crystal & symmetry & system & functional & result \\
\hline
lithium strontium molybdenum oxide LiSr$_{4}$Mo$_{3}$O$_{12}$ & Im$\bar{3}$m & - & r²SCAN+U & valence band effective density of states N$_{v}$ at 300 K 4.2e+20 cm⁻³; valence-band separation E$_{v1}$ − E$_{v2}$ within the VBM spin channel 0.00 eV; splitting between the highest spin-up and highest spin-down valence states 1.46 eV \\
sodium lithium niobium selenide NaLiNb$_{2}$Se$_{4}$ & P$\bar{3}$m1 & (10$\bar{1}$0) slab, 15.1 Å film & r2SCAN & surface energy σ 1.09 J/m2 \\
NOIF$_{4}$ & I4cm & at 3 GPa & SCAN+rVV10 & atomic volume 13.9 Å^3/atom \\
YMgGa intermetallic & P$\bar{6}$2m & (10$\bar{1}$0) slab, Y-terminated, with Ga beneath & r2SCAN & outward displacement of the outermost Y atoms relative to the slab centre -0.14 Å \\
rubidium tin indium chloride RbSnInCl$_{6}$ & P312 & (11$\bar{2}$0) slab, 14.1 Å film & MS1 & CBM depth below vacuum 3.35 eV \\
Zr$_{3}$V$_{2}$Ga$_{3}$ intermetallic & P6$_{3}$/mcm & - & r2SCAN & atomic volume 17.9 Å^3/atom \\
Na$_{2}$Cu(C$_{5}$O$_{5}$)$_{2}$·6H$_{2}$O & P$\bar{1}$ & - & r²SCAN+rVV10 & Cu NQCC (absolute value) 81.3 MHz; highest pure quadrupole resonance frequency of copper 40.7 MHz \\
BaGaPO & P3m1 & at 300 K & r2SCAN & median heat-carrier MFP 27 nm; median speed of heat-carrying phonons 2.3 km s⁻¹; median relaxation time of heat-carrying phonons 11 ps \\
Cu2MgO4 & R3m & at 300 K & r2SCAN & cubic anharmonicity of the forces at classical thermal amplitudes as a percentage of the harmonic term 18; percentage contribution of four-phonon processes to the scattering of heat-carrying phonons 6; 100 × κ$_{C}$/(κ$_{P}$ + κ$_{C}$) 3 \\
NaSr2CmTi4O12 & P-42m & - & HSE06 & calculated minimum direct band gap 3.40 eV; bandgap calculated with spin–orbit coupling (SOC) 3.19 eV \\
lithium ytterbium gallium fluoride LiYbGaF$_{6}$ & P$\bar{3}$1c & - & r2SCAN & average net Bader charge per Li atom 0.92 e; average net Bader charge per Yb atom 1.77 e; average net Bader charge per Ga atom 2.17 e; average net Bader charge per F atom -0.81 e \\
ZrTiFe$_{4}$ intermetallic & F$\bar{4}$3m & - & r2SCAN & total magnetic moment per atom 1.15 μB/atom \\